crystal  symmetry  theory  result
KCs₅S₂  I4/mcm  PBE  unit cell volume 2084 Å³; number of formula units Z 4
FeV₃Sc₂  P6₃/mmc  r2SCAN  unit cell volume (12 atoms) 188.8 Å³; volume per atom 15.73 Å³
C10Cl8  P21/c  HSE06+D3  unit cell volume 696.1 Å³; number of formula units Z 2
chalcopyrite CdSnAs2  I-42d  HISS  unit cell volume (16 atoms) 445.1 Å³; volume per atom 27.82 Å³
η-Sn₄Au  Ccce  LDA  unit cell volume (Z = 4) 486.2 Å³
1T-hafnium(IV) sulfide  -  PET-OMat-S+D3(BJ) (machine-learned potential)  unit cell volume (3 atoms) 64.49 Å³
NbTi₂ScO₇  Cmcm  r2SCAN  unit cell volume 455.3 Å³; number of atoms in the cell 44; volume per atom 10.35 Å³
ordered Si₀.₅Ge₀.₅  Pmma  GFN1-xTB (tight binding)  unit cell volume (8 atoms) 184.3 Å³; volume per atom 23.03 Å³
ordered GaP₀.₂As₀.₈  Imm2  PBEsol  unit cell volume (20 atoms) 442.6 Å³
AuCu3-type Pd₃Np  -  MACE-MPA-0 (machine-learned potential)  unit cell volume 70.73 Å³; number of atoms in the cell 4
CuIrGe₄  I4/mcm  r2SCAN  unit cell volume (Z = 4) 456.5 Å³
Cs2Al[B(OH)4](OH)4  P-4  r2SCAN  unit cell volume (Z = 1) 238.2 Å³
ordered In₀.₂₅Ga₀.₇₅S  P3m1  MACE-MPA-0+D3(BJ) (machine-learned potential)  unit cell volume (8 atoms) 184.1 Å³; volume per atom 23.01 Å³
UAgLiF₈  I-4m2  LDA+U+SOC  unit cell volume (22 atoms) 295.7 Å³
Bi₁₁Sb  Cm  r2SCAN+D4  unit cell volume 853.9 Å³; number of atoms in the cell 24
ordered MoSe₀.₅S₁.₅  P3m1  HSE06+D3  unit cell volume (6 atoms) 102.9 Å³; volume per atom 17.15 Å³
ordered Sn₀.₅Ge₀.₅O  P4/nmm  rev-vdW-DF2  unit cell volume (8 atoms) 129.1 Å³
Mg4LaGe3  P4/mmm  HSE06  unit cell volume (8 atoms) 176.1 Å³
Th₃Cu₂S₇  P1  r2SCAN  unit cell volume (Z = 2) 547.0 Å³; volume per atom 22.79 Å³
LiYS2  R3m  PET-OMat-S (machine-learned potential)  unit cell volume (hexagonal axes, Z = 3) 257.4 Å³
double perovskite SFWO  -  r2SCAN  unit cell volume 247.4 Å³; number of atoms in the cell 20
zirconium orthogermanate (ZrGeO₄)  Cmmm  HSE06  unit cell volume (12 atoms) 132.6 Å³
PbC  R-3m  LDA  unit cell volume (hexagonal axes, Z = 6) 240.6 Å³
Sn₃La₂Ca₃  P6₃/mcm  r2SCAN+rVV10  unit cell volume (16 atoms) 541.0 Å³